With r2SCAN, we obtain for tricalcium uranate (space group R-3) a total spin moment per formula unit of 0.00 μB.
With r2SCAN, we obtain for Ti4Nb9 (space group I4/m) (remark: the magnetic order is undecided) a total spin moment per formula unit of 2.58 μB.